Zr0.75V0.25N [Fm-3m], statistically disordered mixed crystal by DFT-r2SCAN -> average V–N nearest-neighbor distance 2.23 Å, average Zr–N nearest-neighbor distance 2.27 Å
Bi2Ge0.5Mn0.5Te4 [R-3m], statistically disordered mixed crystal by r2SCAN+rVV10 -> average Ge–Te nearest-neighbor distance 2.99 Å, average Mn–Te nearest-neighbor distance 2.93 Å
Ca0.75Ba0.25MoO4 [I4_1/a], statistically disordered mixed crystal by DFT-r2SCAN -> average Ba–O nearest-neighbor distance 2.68 Å, average Ca–O nearest-neighbor distance 2.49 Å
Mo3Se2Te2 [R-3], random alloy by DFT-r2SCAN -> average Mo–Se nearest-neighbor distance 2.61 Å, average Mo–Te nearest-neighbor distance 2.78 Å
Li0.5Ag0.5TaO3 [R3c], random alloy by DFT-r2SCAN -> average Li–O nearest-neighbor distance 2.25 Å, average Ag–O nearest-neighbor distance 2.54 Å
WSe1.778S0.222 [P6_3/mmc], statistically disordered mixed crystal by r2SCAN+rVV10 -> average W–S nearest-neighbor distance 2.41 Å, average W–Se nearest-neighbor distance 2.53 Å
YScSi2O7 [C2/m], random alloy by DFT-r2SCAN -> average Y–O nearest-neighbor distance 2.26 Å, average Sc–O nearest-neighbor distance 2.14 Å
Ti0.25Zr0.75O2 [P2_1/c], statistically disordered mixed crystal by DFT-r2SCAN -> average Zr–O nearest-neighbor distance 2.15 Å, average Ti–O nearest-neighbor distance 2.09 Å
Co2MnSi0.25Sn0.75 [Fm-3m], random alloy by DFT-r2SCAN -> average Co–Si nearest-neighbor distance 2.44 Å, average Co–Sn nearest-neighbor distance 2.57 Å
Mg0.5Ni0.5MoO4 [P2/c], statistically disordered mixed crystal by r2SCAN+U -> average Ni–O nearest-neighbor distance 2.07 Å, average Mg–O nearest-neighbor distance 2.09 Å
Ag0.267Pt0.733S [P4_2/mmc], statistically disordered mixed crystal by DFT-r2SCAN -> average Pt–S nearest-neighbor distance 2.33 Å, average Ag–S nearest-neighbor distance 2.47 Å
Sc0.133Al0.867N [P6_3mc], statistically disordered mixed crystal by DFT-r2SCAN -> average Al–N nearest-neighbor distance 1.90 Å, average Sc–N nearest-neighbor distance 2.06 Å